| Formula | Space group | Functional | Result |
|---|---|---|---|
| YInAl2 | P4/mmm, #123 | PBE | volume of the unit cell (Z = 1) 84.80 Å³ |
| Mo2Mn3Co | R-3m, #166 | r2SCAN | volume of the unit cell (hexagonal axes) 216.2 Å³; number of atoms in the cell 18; volume per atom 12.01 Å³ |
| InGaS2 | C2/c, #15 | r2SCAN | volume of the unit cell 396.5 Å³; number of formula units Z 4 |
| YAuOS | Cmme, #67 | PET-OMat-S+D3(BJ) (machine-learned potential) | volume of the unit cell 274.3 Å³; number of atoms in the cell 16 |
| In2GeTe | I-42d, #122 | r2SCAN | volume of the unit cell 523.8 Å³; number of formula units Z 4 |
| Ti3Si5C8 | P3m1, #156 | r2SCAN | volume of the unit cell (Z = 1) 181.9 Å³ |
| CsMg3CdP3 | Pmm2, #25 | mBEEF | volume of the unit cell (Z = 1) 205.1 Å³ |
| AgMg2AlSe4 | I-42m, #121 | r2SCAN | volume of the unit cell 407.2 Å³; number of atoms in the cell 16; volume per atom 25.45 Å³ |